According to r²SCAN, ordered Hf0.25Zr0.75V2 [R3m, rhombohedral] has a Fermi-level DOS projected onto Hf 5d orbitals (per eV per Hf atom) of 1.43, a Fermi-level DOS projected onto Zr 4d orbitals (per eV per Zr atom) of 1.34 and a Fermi-level DOS projected onto V 3d orbitals (per eV per V atom) of 1.16.